First-principles data

We ran r2SCAN with spin–orbit coupling on VPd$_{4}$Al (space group P4/mmm, No. 123) and found that its V orbital magnetic moment (spin quantization axis along c) is -0.007 μ_B.

When Tl$_{3}$AlS$_{3}$ (space group P2$_{1}$/c, No. 14) is calculated with r2SCAN+rVV10, the average net Bader charge per Tl atom is 0.58 e, the average net Bader charge per Al atom is 2.33 e and the average net Bader charge per S atom is -1.36 e.

We ran HSE06 hybrid DFT on a (001)-oriented surface of PtBiSe (space group P2$_{1}$3, No. 198) (6.4 Å film) (remark: doubtful: this k-mesh is coarse for a metal) and found that its surface ionization potential is 4.85 eV.

When SnGe$_{5}$S$_{2}$Te$_{4}$ (space group Cm, No. 8) (-1% uniaxial strain along [100]) is calculated with r2SCAN meta-GGA, the lowest zone-centre optic mode frequency (negative when imaginary) is 22.51 cm⁻¹.